{"compound": "tetragonal Au3InSb2", "space_group": "I4/mmm", "method": "HSE06", "calculated SOC-corrected band gap [eV]": 0.00}
{"compound": "monoclinic PdPtSe4", "space_group": "C2/m", "method": "HSE06", "calculated SOC-corrected band gap [eV]": 0.00}
{"compound": "K3CePa2O9", "space_group": "P-3m1", "method": "r2SCAN", "calculated SOC-corrected band gap [eV]": 0.00}
{"compound": "Sr4Hf2.286Ti0.714O10", "space_group": "I4/mmm", "system": "randomly substituted solid solution", "method": "HSE06", "calculated SOC-corrected band gap [eV]": 4.38, "calculated direct band gap [eV]": 4.63, "calculated bowing parameter b of the energy gap [eV]": 2.37}
{"compound": "tetragonal CoPt5As", "space_group": "P4/mmm", "method": "r2SCAN", "calculated SOC-corrected band gap [eV]": 0.00}
{"compound": "tetragonal Ti2NiIr2CuGa2", "space_group": "P-4m2", "method": "r2SCAN", "calculated SOC-corrected band gap [eV]": 0.00}
{"compound": "trigonal YGaI", "space_group": "P-3m1", "method": "r2SCAN+rVV10", "calculated SOC-corrected band gap [eV]": 0.00}
{"compound": "hexagonal Ca3CuIn3Sn2", "space_group": "P-62m", "method": "r2SCAN", "calculated SOC-corrected band gap [eV]": 0.00}
{"compound": "rhombohedral SrBiO3", "space_group": "R-3c", "method": "HSE06", "calculated SOC-corrected band gap [eV]": 0.00}
{"compound": "GaP0.107As0.893", "space_group": "P63mc", "system": "random alloy", "method": "HSE06", "calculated SOC-corrected band gap [eV]": 1.39}
{"compound": "orthorhombic Pt3Ag7", "space_group": "Amm2", "method": "r2SCAN", "calculated SOC-corrected band gap [eV]": 0.00}
{"compound": "tetragonal La2SbTe3", "space_group": "P4/nmm", "method": "HSE06", "calculated SOC-corrected band gap [eV]": 0.00}
{"compound": "Cu2ZnSi0.25Ge0.75Te4", "space_group": "I-42m", "system": "randomly substituted solid solution", "method": "HSE06", "calculated SOC-corrected band gap [eV]": 0.37, "calculated direct band gap [eV]": 0.65, "calculated bowing parameter b of the energy gap [eV]": 0.22}
{"compound": "BiInS2", "space_group": "P2", "method": "HSE06", "calculated SOC-corrected band gap [eV]": 0.00}
{"compound": "NaCl-type NpS", "method": "r2SCAN", "calculated SOC-corrected band gap [eV]": 0.00}
{"compound": "orthorhombic Cs2TeI", "space_group": "Cmcm", "method": "HSE06", "calculated SOC-corrected band gap [eV]": 0.00}
{"compound": "rhombohedral Zn3InSb3", "space_group": "R-3", "method": "HSE06", "calculated SOC-corrected band gap [eV]": 0.00}
{"compound": "Pt2PdGe", "space_group": "C2/m", "method": "HSE06", "calculated SOC-corrected band gap [eV]": 0.00}
{"compound": "La6BiAs3P2", "space_group": "C2/m", "method": "HSE06", "calculated SOC-corrected band gap [eV]": 0.00}
{"compound": "La0.75Y0.25ScO3", "space_group": "Pnma", "system": "random alloy", "method": "HSE06", "calculated SOC-corrected band gap [eV]": 5.91, "calculated bowing parameter b of the energy gap [eV]": 0.27}
{"compound": "CuAlxB1−xSe2 (x = 0.107)", "space_group": "I-42d", "system": "randomly substituted solid solution", "method": "HSE06", "calculated SOC-corrected band gap [eV]": 2.43}
{"compound": "HgxZn1−xTe (x = 0.257)", "space_group": "F-43m", "system": "randomly substituted solid solution", "method": "HSE06", "calculated SOC-corrected band gap [eV]": 1.31, "calculated bowing parameter b of the energy gap [eV]": 0.64}
{"compound": "hexagonal BaIrO3", "space_group": "P63/mmc", "method": "HSE06", "calculated SOC-corrected band gap [eV]": 0.00, "measured": "BaIrO3 (9R, C2/m): optical gap 0.15 eV (single crystal, approximate, gap opening below the 180 K magnetic transition)"}
{"compound": "rutile OsO2", "method": "HSE06", "calculated SOC-corrected band gap [eV]": 0.00}
{"compound": "ZnxMg1−xGeO3 (x = 0.25)", "space_group": "R-3", "system": "randomly substituted solid solution", "method": "HSE06", "calculated SOC-corrected band gap [eV]": 5.38}
{"compound": "orthorhombic Sc6Pd5Au", "space_group": "Cmmm", "method": "r2SCAN", "calculated SOC-corrected band gap [eV]": 0.00}
{"compound": "tetragonal ordered Mg0.875Cd0.0625Zn0.0625O", "space_group": "P4/mmm", "method": "HSE06", "calculated SOC-corrected band gap [eV]": 4.55}
{"compound": "hexagonal Sc5Pt9Si7", "space_group": "P-6", "method": "r2SCAN", "calculated SOC-corrected band gap [eV]": 0.00}
{"compound": "tetragonal Hf2CoNiIr2Al2", "space_group": "P-4m2", "method": "r2SCAN", "calculated SOC-corrected band gap [eV]": 0.00}
{"compound": "tetragonal NbSiTe", "space_group": "P4/nmm", "method": "HSE06", "calculated SOC-corrected band gap [eV]": 0.00}
{"compound": "BiVxAs1−xO4 (x = 0.25)", "space_group": "I41/a", "system": "randomly substituted solid solution", "method": "HSE06", "calculated SOC-corrected band gap [eV]": 3.63}
{"compound": "Rb6At2Cl3", "space_group": "C2/m", "method": "r2SCAN+rVV10", "calculated SOC-corrected band gap [eV]": 0.00}